First-principles data

KVCl₃ [#194] by r²SCAN+rVV10 => V/N 24 Å³/atom
C₆H₁₈MgN₄O₁₂S₂ [#2] by r²SCAN+rVV10 shifted to the HSE06 gap => n at 589 nm along the indicatrix axis 42° from the crystallographic c axis 1.50, n at 589 nm along the indicatrix axis 48° from the crystallographic c axis 1.66, refractive index n at 37° from [010] (λ = 589 nm) 1.68
LaAgAlSi2 [I4mm] by GGA-PBEsol => electronic DOS in a window of about ±0.2 eV centered on the Fermi energy 0.252 states/eV per atom, direction-averaged ωp 5.001 eV, bare in-plane plasma frequency ωp,ab 5.751 eV, Drude plasma energy ħω_p along the c axis 2.978 eV, ρ × λ (directional average) 17.77 10⁻¹⁶ Ω m², ab-plane ρ × λ 13.78 10⁻¹⁶ Ω m²
ScSb2 [P4/nmm] by r²SCAN+rVV10 => enthalpy of formation -0.6 eV atom⁻¹
FePdS₂ [#187], at the lattice parameters of VPdS₂ by HSE => magnetic moment 0.7 μ_B/atom
CaAgScF₆ [#102], n-type conduction by r²SCAN + SOC => Seebeck coefficient at 300 K and a carrier concentration of 1e+18 cm⁻³ -443 μV K⁻¹, Seebeck coefficient at 300 K and a carrier concentration of 1e+19 cm⁻³ -249 μV K⁻¹, Seebeck coefficient at 300 K and a carrier concentration of 1e+20 cm⁻³ -90 μV K⁻¹
YBiO3 [R-3], (0001) surface, 9.8 Å film by MS0 => surface ionization potential (IP) 6.3 eV
ThBeSn [#194] by r²SCAN => DOS at EF with SOC 0.19 per eV per atom